Computed values

compound & space group & functional & result \\
\hline
La6GaAl2 & Immm & r2SCAN & ε2 at 0.5 eV excluding the intraband (Drude) term 80; ε2 at 0.75 eV excluding the intraband (Drude) term 51; ε2 at 1 eV excluding the intraband (Drude) term 41; ε2 at 1.25 eV excluding the intraband (Drude) term 37; ε2 at 1.5 eV excluding the intraband (Drude) term 29; ε2 at 2 eV excluding the intraband (Drude) term 22 \\
K₂ReF₆ & P-3m1 & r2SCAN & formation energy relative to the convex hull 0.0 meV atom⁻¹; cohesive energy Ec 4.39 eV per atom; crystal density 4.69 g/cm^3; formation energy with SOC -2.768 eV per atom \\